Computed values

PBEsol, at 300 K with vibrations run on FeSi-type CoSi finished: PBEsol volume at room temperature including vibrational effects = 10.66 Å³/atom